DFT results

BaCoS₂O₈ in P1̄, T = 300 K by r²SCAN+U → volumetric heat capacity at constant volume 1.98 MJ/(m³ K)